| crystal | space group | case | functional | remark | result |
|---|---|---|---|---|---|
| LuNbO4 | P2/c, No. 13 | Cl replacing O, Wyckoff position 4g (0.25, 0.07, 0.59) | r2SCAN with HSE06 band edges | further charges may be stable | FWHM at 300 K of the luminescence from hole capture by a centre of charge 0 0.58 eV |
| Zn2GeSiP4 | I-4, No. 82 | Zn vacancy defect, Wyckoff 2c, x = 0, y = 0.5, z = 0.25 | r2SCAN with HSE06 band edges | further charges may be stable | free-to-bound emission linewidth at 300 K (electron capture in charge state +2) 0.26 eV |
| orthorhombic perovskite SrZrO3 | Pnma, No. 62 | Nb replacing Zr | DD-RSH-CAM | - | FWHM at 300 K of the luminescence from hole capture by a centre of charge 0 0.76 eV |
| Sr3WN4 | Pmn21, No. 31 | W self-interstitial | r2SCAN with HSE06 band edges | further charges may be stable | FWHM at 300 K of the luminescence from hole capture by a centre of charge +1 0.42 eV |
| Y3ScO6 | R-3, No. 148 | Zr replacing Y | DD-RSH-CAM | - | FWHM at 300 K of the luminescence from hole capture by a centre of charge 0 0.74 eV |
| Mg2GeSiN4 | Pmn21, No. 31 | Sb replacing Ge | r2SCAN with HSE06 band edges | - | FWHM at 300 K of the luminescence from hole capture by a centre of charge 0 0.73 eV |
| kyanite (Al2SiO5) | P-1, No. 2 | Al-on-Si antisite, lattice site 2i, frac. coords [0.31, 0.29, 0.67] | r2SCAN with HSE06 band edges | further charges may be stable | free-to-bound emission linewidth at 300 K (electron capture in charge state 0) 0.85 eV |
| Sr2Zn2O2SeS | P3m1 | Sr vacancy, site 1b at 1/3 2/3 0.49 | r2SCAN with HSE06 band edges | - | free-to-bound emission linewidth at 300 K (electron capture in charge state -1) 0.47 eV |
| rock-salt SrO | - | Na replacing Sr | r2SCAN with HSE06 band edges | further charges may be stable | free-to-bound emission linewidth at 300 K (electron capture in charge state 0) 0.53 eV |
| BaZnSnS4 | Fdd2 | Sn vacancy, site 16b at 0.07 0.38 0.29 | r2SCAN+rVV10 with HSE06 band edges | further charges may be stable | FWHM at 300 K of the luminescence from hole capture by a centre of charge -2 0.51 eV |
| Ba2Ti4O9F2 | C2/m | O on F's site | r2SCAN with HSE06 band edges | further charges may be stable | free-to-bound emission linewidth at 300 K (electron capture in charge state 0) 0.71 eV |
| rutile SnO2 | P42/mnm, No. 136 | Cu interstitial | HSE06 | - | FWHM at 300 K of the luminescence from hole capture by a centre of charge +1 0.66 eV |
| M-YTaO4 | - | Ta self-interstitial | r2SCAN with HSE06 band edges | further charges may be stable | FWHM at 300 K of the luminescence from hole capture by a centre of charge +3 0.59 eV |
| La2Si2O7 | P1, No. 1 | Fe replacing La, at (0.06, 0.53, 0.48), Wyckoff 1a | r2SCAN with HSE06 band edges | further charges may be stable | free-to-bound emission linewidth at 300 K (electron capture in charge state 0) 0.74 eV |
| CdZn3Te4 | P-43m | Co on Zn's site | r2SCAN+rVV10 with HSE06 band edges | - | FWHM at 300 K of the luminescence from hole capture by a centre of charge -1 0.22 eV |
| Ba4La3F17 | P1, No. 1 | Ba-on-La antisite, at (0.34, 0.21, 0.91), Wyckoff 1a | r2SCAN with HSE06 band edges | further charges may be stable; Its formation energy is below zero at every Fermi level, so either the crystal takes up this defect in bulk, or a competing phase that would limit it isn't listed | free-to-bound emission linewidth at 300 K (electron capture in charge state 0) 0.97 eV |
| LaMg3Bi3 | R-3 | La on Mg's site | r2SCAN+rVV10 with HSE06 band edges | - | FWHM at 300 K of the luminescence from hole capture by a centre of charge 0 0.21 eV |
| Li3SbO4 | P2/c, No. 13 | N replacing O, Wyckoff position 4g (0.28, 0.4, 0.51) | r2SCAN with HSE06 band edges | - | free-to-bound emission linewidth at 300 K (electron capture in charge state 0) 0.74 eV |
| Ba2YAlSe5 | P-1, No. 2 | Al-on-Y antisite | r2SCAN+rVV10 with HSE06 band edges | - | free-to-bound emission linewidth at 300 K (electron capture in charge state +1) 0.50 eV |
| Cs2CdSn3Se8 | P212121, No. 19 | Cd vacancy defect | r2SCAN+rVV10 with HSE06 band edges | further charges may be stable | FWHM at 300 K of the luminescence from hole capture by a centre of charge -2 0.38 eV |
| Mg2SeS | R-3m | N on S's site | r2SCAN with HSE06 band edges | further charges may be stable | free-to-bound emission linewidth at 300 K (electron capture in charge state 0) 0.49 eV |
| MgZnS2 | P-4m2 | S on Zn's site | r2SCAN with HSE06 band edges | - | FWHM at 300 K of the luminescence from hole capture by a centre of charge -1 0.57 eV |
| MgTe | F-43m | F on Te's site | r2SCAN+rVV10 with HSE06 band edges | - | FWHM at 300 K of the luminescence from hole capture by a centre of charge 0 0.56 eV |
| MgAl2O4 spinel | Fd-3m, No. 227 | O vacancy defect | DD-RSH-CAM | further charges may be stable | FWHM at 300 K of the luminescence from hole capture by a centre of charge +1 0.86 eV |